When CdHfO$_{3}$ in R$\bar{3}$, rhombohedral is calculated with DFT (PBEsol), the optical absorption threshold at 10 per micron is 4.012 eV, the 589 nm reflectivity is 15.02 %, the RI at 589 nm is 2.266, the k (589 nm) is 0.000, the RI at 193 nm is 2.347 and the k (193 nm) is 1.423.

When Rb$_{2}$KNb$_{3}$O$_{9}$ in P3m1, trigonal (under 6 GPa) is calculated with revPBE0, the optical absorption threshold at 10 per micron is 5.361 eV, the 589 nm reflectivity is 13.21 %, the RI at 589 nm is 2.142, the k (589 nm) is 0.000, the RI at 193 nm is 2.730 and the k (193 nm) is 1.135.

We ran HSE06 hybrid DFT on MgBe$_{7}$S$_{5}$Se$_{3}$ in P3m1, trigonal and found that its optical absorption threshold at 10 per micron is 5.738 eV, its 589 nm reflectivity is 15.49 %, its RI at 589 nm is 2.298, its k (589 nm) is 0.000, its RI at 193 nm is 3.624 and its k (193 nm) is 0.625.

We ran DFT (PBEsol) on CaPb$_{4}$Se$_{5}$ in I4/m, tetragonal and found that its optical absorption threshold at 10 per micron is 1.396 eV, its 589 nm reflectivity is 52.12 %, its RI at 589 nm is 5.513, its k (589 nm) is 1.907, its RI at 193 nm is 0.847 and its k (193 nm) is 1.826.

When InGaB2N4 in P3m1 is calculated with HSE03, the optical absorption threshold at 10 per micron is 3.953 eV, the 589 nm reflectivity is 17.62 %, the RI at 589 nm is 2.427, the k (589 nm) is 0.202, the RI at 193 nm is 2.634 and the k (193 nm) is 0.631.

We ran r2SCAN meta-GGA on Cu$_{2}$AlGaS$_{4}$ in P222$_{1}$, orthorhombic (superlattice with 2/2 periodicity) and found that its optical absorption threshold at 10 per micron is 2.609 eV, its 589 nm reflectivity is 23.45 %, its RI at 589 nm is 2.873, its k (589 nm) is 0.112, its RI at 193 nm is 2.563 and its k (193 nm) is 1.549.

We ran DD-PBE0 on cubic BP and found that its optical absorption threshold at 10 per micron is 4.189 eV, its 589 nm reflectivity is 25.12 %, its RI at 589 nm is 3.010, its k (589 nm) is 0.000, its RI at 193 nm is 5.541 and its k (193 nm) is 2.014. When it is measured, the refractive index is 3.32 (at 488 nm, 298 K, Brewster angle).

We ran HSE06+D3(BJ) on CrS$_{2}$ in Fmm2, orthorhombic (fixed VS$_{2}$ cell) and found that its optical absorption threshold at 10 per micron is 1.076 eV, its 589 nm reflectivity is 52.49 %, its RI at 589 nm is 4.761, its k (589 nm) is 2.627, its RI at 193 nm is 0.947 and its k (193 nm) is 1.724.

We ran HSE06 hybrid DFT on chalcopyrite MgGeP$_{2}$ ((001) plane strained biaxially by +3%, remaining dimensions unchanged) and found that its optical absorption threshold at 10 per micron is 2.841 eV, its 589 nm reflectivity is 26.95 %, its RI at 589 nm is 3.159, its k (589 nm) is 0.002, its RI at 193 nm is 2.027 and its k (193 nm) is 2.514.

We ran PBE0-1/3 on In$_{2}$Al$_{5}$Sb$_{6}$As in R3m, rhombohedral and found that its optical absorption threshold at 10 per micron is 3.418 eV, its 589 nm reflectivity is 26.79 %, its RI at 589 nm is 3.145, its k (589 nm) is 0.053, its RI at 193 nm is 1.897 and its k (193 nm) is 3.123.

When chalcopyrite CuBSe$_{2}$ (ε$_{biax}$ = +0.5% in the (100) plane) is calculated with HSE06 hybrid DFT, the optical absorption threshold at 10 per micron is 3.623 eV, the 589 nm reflectivity is 23.09 %, the RI at 589 nm is 2.850, the k (589 nm) is 0.000, the RI at 193 nm is 2.076 and the k (193 nm) is 1.794.

We ran DFT (PBEsol) on Li$_{3}$AgLu$_{4}$Te$_{8}$ in P$\bar{3}$m1, trigonal and found that its optical absorption threshold at 10 per micron is 1.687 eV, its 589 nm reflectivity is 41.73 %, its RI at 589 nm is 4.091, its k (589 nm) is 1.472, its RI at 193 nm is 1.593 and its k (193 nm) is 2.276.